Simulation summary

[r²SCAN+rVV10] ZnHgCuAgI6 in C2: pressure coefficient of the mean refractive index = 51.23 10⁻³ per GPa, maximum stress-optic constant C = 70.2 per TPa, maximum acousto-optic figure of merit M_2 for longitudinal waves = 193.25 10⁻¹⁵ s³/kg, maximum Brillouin figure of merit n⁷p²/(ρv) = 2285.6 10⁻⁹ m² s/kg